Calculated properties

monoclinic As4Ca3Ge2 (space group No. 14), negative charge carriers (e⁻) by HSE06 => highest power factor over relaxation time (300 K) 13 ×10¹⁰ W/(m K² s), highest power factor over relaxation time (600 K) 29 ×10¹⁰ W/(m K² s), highest power factor over relaxation time (900 K) 42 ×10¹⁰ W/(m K² s)
tetragonal CoNiSc2 (space group No. 123) by r²SCAN => interband ε2 (3 eV) 14, interband ε2 (5 eV) 9.7
monoclinic Cl2Cs2I4Ta (space group No. 12) by r2SCAN+rVV10 => electron density of states mass 4.3 m_e, effective density of conduction states at 300 K 2.2e+20 per cm³, distance to the next conduction band of its spin 0.05 eV, hole mass 6.1 m_e, hole density of states mass 6.6 m_e, effective density of valence states at 300 K 4.2e+20 per cm³
orthorhombic Ba3GeO4 (space group No. 31), p-type transport by r2SCAN + spin-orbit coupling => highest power factor over relaxation time (300 K) 12 ×10¹⁰ W/(m K² s), highest power factor over relaxation time (600 K) 35 ×10¹⁰ W/(m K² s), highest power factor over relaxation time (900 K) 53 ×10¹⁰ W/(m K² s)
trigonal Bi2Ca2Se5 (space group No. 164), p-type transport by r2SCAN + spin-orbit coupling (remark: The undoped crystal's own electrons and holes change the coefficient by 10 μV/K or more up to 10¹⁸ per cm³ at 600 K and up to 10¹⁹ at 900 K, and the second set's often at heavier doping and lower temperature too. Those values, of which some even have their sign reversed, hang on the gap, and on giving electrons and holes the same relaxation time. r2SCAN usually makes a gap too narrow. HSE06 gives these bands a gap of 0.72 eV) => highest power factor over relaxation time (300 K) 2.5 ×10¹⁰ W/(m K² s), highest power factor over relaxation time (600 K) 4.7 ×10¹⁰ W/(m K² s)
orthorhombic PtRhSn2 (space group No. 26) by r²SCAN => calculated band gap 0.00 eV
triclinic SSe3Sn2 (space group No. 2) by r2SCAN+rVV10 => calculated least direct gap slope with log volume 2.68 eV, hydrostatic bulk modulus 23.2 GPa
tetragonal GaGeRh4Zn2 (space group No. 123) by r²SCAN => electrons per atom (filled shells, Rh 4d) 8.6, band centre from the Fermi level (filled shells, Rh 4d) -2.85 eV, electrons per atom (filled shells, Zn 3d) 10, band centre from the Fermi level (filled shells, Zn 3d) -7.59 eV, electrons per atom (filled shells, Ga 4s) 1.2, band centre from the Fermi level (filled shells, Ga 4s) -7.85 eV